Computed values

[r2SCAN+rVV10] CaTe₂ in Pa3̄: magnetization M = 0.00 Bohr magnetons per atom
[r²SCAN] GdLaO₃ in R3c: magnetization M = 0.00 Bohr magnetons per atom